DFT results

formula & space group & case & theory & result & experimental value \\
\hline
Pd$_{3}$Ca$_{5}$O$_{12}$ & #189 & - & DFT (PBEsol) & density 4.95 g/cm3; Fermi-level density of states 0.63 per eV per atom & - \\
kyawthuite (BiSbO$_{4}$) & #15 & - & DFT (r2SCAN) & density 8.31 g/cm3; signed distance to the hull of all other phases (positive above) -73 meV per atom; atomisation energy per atom 4.21 eV atom⁻¹ & - \\
LaAl2Ge2 & P-3m1 & -1% uniaxial strain along [0001] & DFT (PBEsol) & e-ph resistivity at 300 K (I ∥ ab) 15.51 μΩ·cm; phonon contribution to the c-axis resistivity at 300 K 94.76 μΩ·cm; electron-phonon interaction constant lambda 0.335; mean free path of electrons at 300 K 8.395 nm & - \\
B$_{2}$S$_{3}$ & #14 & - & r2SCAN+rVV10 & ΔE$_{f}$ -0.48 eV atom⁻¹ & formation enthalpy -252.3 kJ/mol, or -0.523 eV/atom (monoclinic, 298 K) \\
SnSSe & #186 & 2D form, thickness of 2 layers & PET-MAD-S 1.6+D3(BJ) (machine-learned potential) & cleaving energy 0.32 J m⁻² & - \\
ordered Zr$_{0.5}$Ti$_{0.5}$Ni$_{3}$ & #194 & - & DFT (r2SCAN) & density 8.43 g/cm3; atomisation energy per atom 5.21 eV atom⁻¹; Fermi-level density of states 0.201 per eV per atom & - \\
ordered Ba$_{0.5}$Ca$_{0.5}$Se & #166 & - & r2SCAN+rVV10 & net spin moment 0.00 μB per atom & - \\
zincblende CdTe & - & temperature: 300 & DFT (r2SCAN) & c-axis lattice thermal conductivity at 300 K from the Boltzmann transport equation with r2SCAN 6.09 W m⁻¹ K⁻¹ & thermal conductivity 0.06 W/(cm K) (zincblende) \\
L11 CuPt & - & under 1.5 GPa pressure & DFT (PBEsol) & mean atomic volume 13.3 Å³/atom & - \\
AlB2-type ZrB$_{2}$ & #191 & under 10 GPa pressure & DFT (r2SCAN) & DOS within ~0.2 eV of E$_{F}$ 0.091 states/eV per atom; Drude plasma energy ħω_p averaged over directions 4.677 eV; free-carrier plasma energy in the ab plane 4.750 eV; direction-averaged ρλ 22.16 10⁻¹⁶ Ω m²; ρλ figure of merit for basal-plane transport 21.49 10⁻¹⁶ Ω m²; ρλ figure of merit for c-axis transport 23.64 10⁻¹⁶ Ω m² & - \\
RbTiF5 & Pmma & - & DFT (r2SCAN) & ε(0) 18.1 & - \\
(AsCl3)(AsF3) & P-1 & - & r2SCAN+rVV10 & mean atomic volume 22.2 Å³/atom & - \\
Mn$_{4}$Sr$_{4}$O$_{11}$ & #38 & - & r2SCAN+U & density 5.18 g/cm3; signed distance to the hull of all other phases (positive above) 21 meV per atom & - \\
Li2Tl2SiO4 & C2 & gap: G0W0, wavelength: 589, thickness: 500 & r2SCAN with independent particles and G0W0's gap, at long wavelengths & static refractive index in the independent-particle approximation 1.92; static birefringence Δn (IPA) 0.087 & - \\
Ti$_{3}$CrLi$_{2}$O$_{8}$ & #14 & - & r2SCAN+U & net spin moment 0.14 μB per atom & - \\
Ta3TiC4 & I4/mmm & - & DFT (PBEsol) & DOS within ~0.2 eV of E$_{F}$ 0.303 states/eV per atom & - \\